{"compound": "SrEuO2", "space_group": "P4/mmm", "method": "PET-OMat-S (machine-learned potential)", "conventional cell volume (Z = 1) [Å³]": 68.22}
{"compound": "Pd4Ba2Sb2Te", "space_group": "P-3m1", "method": "r2SCAN", "unit cell volume [Å³]": 237.2, "number of atoms in the cell": 9}
{"compound": "Zr4AgGa", "space_group": "I422", "method": "HSE12s", "volume of the unit cell [Å³]": 250.8, "number of formula units Z": 2}
{"compound": "ZnAgCd2Sr", "space_group": "Fmm2", "method": "PBEsol", "unit cell volume (Z = 4) [Å³]": 463.7, "volume per atom [Å³]": 23.18}